First-principles data

1. MoSeTe in P-3m1: vdW-DF-cx cell volume V (6 atoms) 137.8 Å³
2. CsTlI2 in R3m: DFT-PBEsol cell volume V (hexagonal axes) 569.8 Å³, number of atoms in the cell 12
3. Al2PSb in R3m: DFT (LDA) cell volume V (hexagonal axes) 287.3 Å³, number of formula units Z 3
4. NaLiC2 in C2/c: MACE-MPA-0 (machine-learned potential) cell volume V (16 atoms) 233.6 Å³